First-principles data

[r2SCAN+U] Ca2Mo3O8 (space group P-1), at 300 K: cubic anharmonic force as a percentage of the harmonic force at classical thermal displacements = 17, % of heat-carrying phonon scattering from 4ph processes = 3, wave-like tunneling share of κL in percent = 4
[r2SCAN+rVV10] GaSe2 (space group P-1), at 600 K: cubic anharmonic force as a percentage of the harmonic force at classical thermal displacements = 27, % of heat-carrying phonon scattering from 4ph processes = 24, wave-like tunneling share of κL in percent = 5
[r2SCAN+U] MnTi2SbO8 (space group Cmmm), at 300 K: cubic anharmonic force as a percentage of the harmonic force at classical thermal displacements = 14, % of heat-carrying phonon scattering from 4ph processes = 6, wave-like tunneling share of κL in percent = 6
[r2SCAN+rVV10] KLaGeS₄ (space group P2₁), at T = 300 K: cubic anharmonic force as a percentage of the harmonic force at classical thermal displacements = 19, % of heat-carrying phonon scattering from 4ph processes = 10, wave-like tunneling share of κL in percent = 17
[r2SCAN] Ga₂Se₂S (space group Cc), at T = 300 K: cubic anharmonic force as a percentage of the harmonic force at classical thermal displacements = 18, % of heat-carrying phonon scattering from 4ph processes = 20, wave-like tunneling share of κL in percent = 2
[r2SCAN] Ba3Al2F12 (space group Pnnm), at 300 K: cubic anharmonic force as a percentage of the harmonic force at classical thermal displacements = 16, % of heat-carrying phonon scattering from 4ph processes = 15, wave-like tunneling share of κL in percent = 48
[r2SCAN+U] La3MnGa5O14 (space group P321), at 300 K: cubic anharmonic force as a percentage of the harmonic force at classical thermal displacements = 16, % of heat-carrying phonon scattering from 4ph processes = 15, wave-like tunneling share of κL in percent = 40
[r2SCAN+rVV10] Mo2TeSe3 (space group P-6m2), at 300 K: cubic anharmonic force as a percentage of the harmonic force at classical thermal displacements = 12, % of heat-carrying phonon scattering from 4ph processes = 2, wave-like tunneling share of κL in percent = 0.00
[r2SCAN+rVV10] LaAlTe₂ (space group Pm), at T = 300 K: cubic anharmonic force as a percentage of the harmonic force at classical thermal displacements = 19, % of heat-carrying phonon scattering from 4ph processes = 8, wave-like tunneling share of κL in percent = 1
[r2SCAN+U+rVV10] rhombohedral chromium(III) bromide, at T = 300 K: cubic anharmonic force as a percentage of the harmonic force at classical thermal displacements = 17, % of heat-carrying phonon scattering from 4ph processes = 8, wave-like tunneling share of κL in percent = 2
[r2SCAN] ZnAl₄As₄Se (space group R3m), at T = 600 K: cubic anharmonic force as a percentage of the harmonic force at classical thermal displacements = 23, % of heat-carrying phonon scattering from 4ph processes = 20, wave-like tunneling share of κL in percent = 1
[r2SCAN] CoCr₂Se₄ (space group C2/m), at T = 300 K: cubic anharmonic force as a percentage of the harmonic force at classical thermal displacements = 18, % of heat-carrying phonon scattering from 4ph processes = 11, wave-like tunneling share of κL in percent = 5
[r2SCAN] rock-salt CaS (space group Fm-3m), at 300 K: cubic anharmonic force as a percentage of the harmonic force at classical thermal displacements = 16, % of heat-carrying phonon scattering from 4ph processes = 17, wave-like tunneling share of κL in percent = 0.00
[r2SCAN] IrPS (space group P2₁3), at T = 300 K: cubic anharmonic force as a percentage of the harmonic force at classical thermal displacements = 9, % of heat-carrying phonon scattering from 4ph processes = 2, wave-like tunneling share of κL in percent = 0.00
[r2SCAN] ZnSc2Se4 (space group Fd-3m), at 600 K: cubic anharmonic force as a percentage of the harmonic force at classical thermal displacements = 28, % of heat-carrying phonon scattering from 4ph processes = 14, wave-like tunneling share of κL in percent = 9
[r2SCAN] BaRh₂Ge₄S₆ (space group Pbca), at T = 600 K: cubic anharmonic force as a percentage of the harmonic force at classical thermal displacements = 20, % of heat-carrying phonon scattering from 4ph processes = 9, wave-like tunneling share of κL in percent = 11
[r2SCAN] Be2(BO3)F (space group R-3c), at 300 K: cubic anharmonic force as a percentage of the harmonic force at classical thermal displacements = 13
[r2SCAN+rVV10] TaNSe (space group R3̄m), at T = 300 K: cubic anharmonic force as a percentage of the harmonic force at classical thermal displacements = 13, % of heat-carrying phonon scattering from 4ph processes = 3, wave-like tunneling share of κL in percent = 0.00
[r2SCAN+rVV10] Ba₂MgP₂ (space group Cmc2₁), at T = 300 K: cubic anharmonic force as a percentage of the harmonic force at classical thermal displacements = 17, % of heat-carrying phonon scattering from 4ph processes = 6, wave-like tunneling share of κL in percent = 4
[r2SCAN+rVV10] Sr₂ZnP₂ (space group Ibam), at T = 600 K: cubic anharmonic force as a percentage of the harmonic force at classical thermal displacements = 27, % of heat-carrying phonon scattering from 4ph processes = 10, wave-like tunneling share of κL in percent = 14
[r2SCAN] KBe₂B₃O₇ (space group C2/c), at T = 600 K: cubic anharmonic force as a percentage of the harmonic force at classical thermal displacements = 18
[r2SCAN] PdZrF₆ (space group P3̄1c), at T = 300 K: cubic anharmonic force as a percentage of the harmonic force at classical thermal displacements = 22, % of heat-carrying phonon scattering from 4ph processes = 18, wave-like tunneling share of κL in percent = 13
[r2SCAN] RbBa2BiO5 (space group Immm), at 300 K: cubic anharmonic force as a percentage of the harmonic force at classical thermal displacements = 16, % of heat-carrying phonon scattering from 4ph processes = 23, wave-like tunneling share of κL in percent = 14
[r2SCAN] BaY₂ZnO₅ (space group Pnma), at T = 600 K: cubic anharmonic force as a percentage of the harmonic force at classical thermal displacements = 21, % of heat-carrying phonon scattering from 4ph processes = 15, wave-like tunneling share of κL in percent = 40